1. Zn₂Cd₂CaTe₅ [R3m], uniaxial [0001] strain of -0.75%: DFT-HSE06 average transverse strain 0.228 %